First-principles data

Within DFT-r2SCAN, Pd5In2Ge (space group Pbam, orthorhombic) is found to have a magnitude of C_Q(Ge) of 36.9 MHz and a highest NQR transition frequency for Ge of 6.08 MHz.
Within r2SCAN+rVV10, a-Ta21.2Hf8.6O70.2 (remark: a learned potential made the glass) is found to have a density ρ of 8.05 g cm⁻³.
Pd5AuAl3 (space group P63/mcm, hexagonal) was studied in DFT-r2SCAN, where its hyperbolic spectral bandwidth Δ(ħω) equals 0.00 eV and its avg. Im ε_inter for λ from 800 to 2500 nm equals 34.
Within r2SCAN shifted to the HSE06 gap, NaCO2Br (space group C2/m, monoclinic) is found to have a direct optical absorption onset E_onset at 1 μm⁻¹ of 5.42 eV, a calculated onset energy in excess of the band gap E_g of 0.12 eV, a direct optical absorption onset E_onset at 10 μm⁻¹ of 6.39 eV, a 589 nm absorption coefficient due to k-conserving transitions of 0.00 per μm and an ideal PCE at 0.5 μm absorber thickness (direct transitions only) of 0.0 %.